BaCu2Al in R-3m, +2.25% uniaxial strain along [0001] by DFT-HSE06 → mean atomic volume 24 Å³ per atom
Mo4TiSTe9 in Cm by rVV10 → mean atomic volume 26 Å³ per atom